[r2SCAN+rVV10] RaAsS3 [C2/m]: pressure coefficient of the mean refractive index = 56.16 10⁻³ per GPa, maximum acousto-optic figure of merit M2 for longitudinal waves = 221.6 10⁻¹⁵ s³/kg, maximum Brillouin figure of merit n⁷p²/(ρv) = 2059 10⁻⁹ m² s/kg